DFT-PBEsol run on CuIr3In8 [Pm-3m, cubic] finished: unit cell volume (Z = 1) = 251.0 Å³
DFT (r2SCAN) run on Al15Ge16SbO48 [P312, trigonal] finished: conventional cell volume = 952.8 Å³, number of atoms in the cell = 80
DFT (r2SCAN) run on La3AuZn2 [P4/mmm, tetragonal] finished: unit-cell volume = 159.4 Å³, number of atoms in the cell = 6, volume per atom = 26.57 Å³
r2SCAN+D4 run on In2Al3As3P2 [R3m, rhombohedral] finished: cell volume V (hexagonal axes) = 712.6 Å³, number of formula units Z = 3, volume per atom = 23.75 Å³
DFT-PBEsol run on Ti2MoRuN4 [P-6m2, hexagonal] finished: volume of the unit cell (8 atoms) = 77.17 Å³, volume per atom = 9.646 Å³
DFT-PBEsol run on In3GaAl3Sb7 [R3m, rhombohedral] finished: volume of the conventional unit cell (hexagonal axes) = 1322 Å³, number of atoms in the cell = 42
SevenNet-0 (machine-learned potential) run on Ti3NbGa2N2 [P3m1] finished: conventional cell volume = 108.0 Å³, number of formula units Z = 1
DFT-PBE run on Ir2Si [Fm-3m, cubic] finished: unit cell volume = 180.2 Å³, number of formula units Z = 4, volume per atom = 15.02 Å³
PET-OMAD-S (machine-learned potential) run on LaRhGe3 [I4mm] finished: volume of the unit cell (Z = 2) = 192.8 Å³
MACE-MPA-0 (machine-learned potential) run on Co2ZrGe2 [I4/mmm, tetragonal] finished: cell volume (Z = 2) = 146.6 Å³
DFT-PBEsol run on V3Fe2Pt [P3m1, trigonal] finished: volume of the conventional unit cell = 75.51 Å³, number of atoms in the cell = 6
SevenNet-0 (machine-learned potential) run on Cd3In [Pm-3m, cubic] finished: volume of the unit cell = 97.73 Å³, number of atoms in the cell = 4
DFT-PBE run on Cd3PSb [Cmme, orthorhombic] finished: unit cell volume = 551.6 Å³, number of atoms in the cell = 20, volume per atom = 27.58 Å³
DFT-PBE run on Al6As [R-3m, rhombohedral] finished: unit cell volume (hexagonal axes) = 1062 Å³, number of formula units Z = 6
SevenNet-0 (machine-learned potential) run on MnTe [R-3m, rhombohedral] finished: volume of the unit cell (hexagonal axes) = 143.4 Å³, number of formula units Z = 3
SOGGA run on AlB6As7 [R3, rhombohedral] finished: unit cell volume (hexagonal axes, 42 atoms) = 615.9 Å³, volume per atom = 14.66 Å³
DFT-PBE run on orthorhombic Ag2CrO4 finished: volume of the unit cell = 407.1 Å³, number of formula units Z = 4
PET-OMat-S (machine-learned potential) run on Rh [Fm-3m, cubic] finished: conventional cell volume = 56.16 Å³, number of atoms in the cell = 4, volume per atom = 14.04 Å³
r2SCAN+rVV10 run on Zn2SbI [P-4m2, tetragonal] finished: unit cell volume = 120.9 Å³, number of atoms in the cell = 4
r2SCAN+rVV10 run on In2TeSe4 [I4/m] finished: unit cell volume (Z = 2) = 398.9 Å³, volume per atom = 28.49 Å³
DFT (r2SCAN) run on Fr3YbF6 [R-3m, rhombohedral] finished: cell volume V (hexagonal axes) = 777.9 Å³, number of formula units Z = 3
DFT-PBEsol run on HgPbTe2 [P-4m2, tetragonal] finished: unit-cell volume = 161.6 Å³, number of atoms in the cell = 4
r2SCAN+rVV10 run on ZrPd2 [I4/mmm] finished: unit cell volume (6 atoms) = 101.8 Å³, volume per atom = 16.96 Å³
r2SCAN0 run on monoclinic Li2ZrO3 finished: cell volume (24 atoms) = 239.0 Å³
DFT (r2SCAN) run on Ca3La8Ni8 [R-3m, rhombohedral] finished: volume of the conventional unit cell (hexagonal axes, Z = 3) = 1778 Å³
PET-MAD-S 1.6 (machine-learned potential) run on TaReSi4 [C2/m, monoclinic] finished: unit cell volume (12 atoms) = 162.6 Å³, volume per atom = 13.55 Å³
DFT (LDA) run on VMnAs [P-62m, hexagonal] finished: conventional cell volume = 110.9 Å³, number of atoms in the cell = 9, volume per atom = 12.32 Å³
MACE-MPA-0 (machine-learned potential) run on Mn3ReAl2 [Amm2, orthorhombic] finished: unit-cell volume (12 atoms) = 151.0 Å³
rVV10 run on Pb2ScTaO6 [Pmm2, orthorhombic] finished: volume of the unit cell = 141.1 Å³, number of formula units Z = 1
DFT (r2SCAN) run on Ti4VCrC6 [P2/m, monoclinic] finished: cell volume V (12 atoms) = 116.0 Å³, volume per atom = 9.670 Å³
r2SCAN+rVV10 run on Y8Ge3PSe3 [R-3m] finished: volume of the conventional unit cell (hexagonal axes) = 1157 Å³, number of atoms in the cell = 45, volume per atom = 25.72 Å³
r2SCAN+rVV10 run on W3SbSe5 [Pm, monoclinic] finished: cell volume (Z = 2) = 379.8 Å³, volume per atom = 21.10 Å³